InZrS2 in R-3m by r2SCAN+rVV10 -> real part of the relative permittivity at 633 nm 3.3, absorptive part ε_2 of the complex permittivity for 633 nm light 3.2
C19H21NO3 in P1 by r2SCAN+rVV10 -> electric field gradient V_zz at N -8.81 ×10²¹ V/m², asymmetry parameter of the electric field gradient at N 0.12, N quadrupolar coupling magnitude 4.35 MHz, highest NQR transition frequency for N 3.39 MHz
Ce3Al in No. 194 by r²SCAN -> real part of the relative permittivity at 633 nm -6.3, absorptive part ε_2 of the complex permittivity for 633 nm light 29
Mo2Mn21C6 in No. 225 by r²SCAN -> average Bader charge of Mo 0.26 e, average Bader charge of Mn 0.40 e, average Bader charge of C -1.49 e
LaZn9Al2 in No. 141 by r²SCAN -> computed band gap 0.00 eV
Rb2KNaH4 in No. 63 by r²SCAN -> r2SCAN band gap before spin-orbit correction 3.25 eV
TiTaCo4Ag2 in No. 115 by GGA-PBEsol -> magnetization M 0.09 μB/atom
SrS2(001) on top of cubic CdSe(100) by r2SCAN+rVV10 -> work of separation per unit area 1.52 J/m^2, smallest cross-interface atomic separation 2.52 angstrom, interface dipole (ID) 0.32 eV
C13H11NO4 in No. 2 by r2SCAN+rVV10 -> shear modulus of elasticity 6.1 GPa, E 15.8 GPa, Poisson's ratio σ 0.29, ρ 1.53 g/cc, bulk modulus B 12.0 GPa, universal anisotropy index A^U 7.0
C17H13NO2 in No. 4 by r2SCAN with spin–orbit coupling -> valence-band spin splitting Δ_v 0.00 meV, SOC-induced conduction-band spin splitting 0.00 meV
Y8GaAs3Se4 in R-3m by r²SCAN -> mean atomic volume 24.6 Å3/atom
Ba2MgCu3Sn4 in No. 115 by r²SCAN -> hyperbolic window width 0.00 eV, average interband contribution to Im(ε) in the 800–2500 nm range 23
Sc3CrS6 in R-3 by r²SCAN -> rate of change of the band gap with pressure -8.4 meV/GPa, computed hydrostatic deformation potential of the gap (dE_g/dlnV) 0.59 eV, computed volume deformation potential of the minimum direct band gap 0.07 eV, relative change in magnetic moment per unit volumetric strain, (dM/M)/(dV/V) 0.29, bulk modulus B 70.2 GPa
(110) CsCl-type neptunium monoarsenide surface in No. 221, d_slab = 14.6 Å by MS-PBEl -> DOS near E_F (about ±0.2 eV) 2.514 states/eV per atom, spin polarisation near the Fermi level 94.30 %, largest single-site spin moment (m_max) 3.966 μB
CaV(CO3)2 in No. 148 by HSE -> computed band gap 3.80 eV
Y2SiSe in No. 123, cell parameters taken from Sc2SiSe by HISS+SOC -> computed band gap 0.00 eV